First-principles data

Q: What does DFT-r2SCAN give for RaGeF6 (space group R-3, #148)?
A: The unit-cell volume (hexagonal axes, Z = 3) is 345.8 Å³.

Task: estimate the SevenNet-0 (machine-learned potential) result for MnS (space group Cmc21) (remark: doubtful).
Answer: unit cell volume (8 atoms) 180.6 Å³

Q: What does DFT-r2SCAN give for NbFeCo (space group Cmcm, #63)?
A: The unit cell volume (24 atoms) is 324.0 Å³.

Q: What does DFT-r2SCAN give for Ni3Pt2 (space group R-3m, #166)?
A: The volume of the conventional unit cell (hexagonal axes, 15 atoms) is 193.4 Å³.